First-principles data

crystal, symmetry, functional, remark, result
InAsSe3, Cmc21, r2SCAN and r2SCAN+rVV10, signs depend on the cell's orientation, electronic contribution to the Pockels coefficient r51 -2.20 pm/V; electronic contribution to the Pockels coefficient r33 2.03 pm/V; electronic contribution to the Pockels coefficient r13 -1.74 pm/V; electronic contribution to the Pockels coefficient r23 0.88 pm/V; electronic contribution to the Pockels coefficient r42 0.66 pm/V
GaInAu2La, P4/nmm, r²SCAN, -, Vzz at the Ga nucleus -3.79 ×10²¹ V/m²; EFG asymmetry parameter η at the Ga site 0.00; size of the Ga NMR quadrupolar coupling CQ 15.7 MHz; highest-frequency Ga NQR line 7.84 MHz